DFT results

Crystal & Symmetry & Method & Median energy of the optical transitions [eV] \\
\hline
BaHgO₂ & R3̄m & RS-DDH & 9.246 \\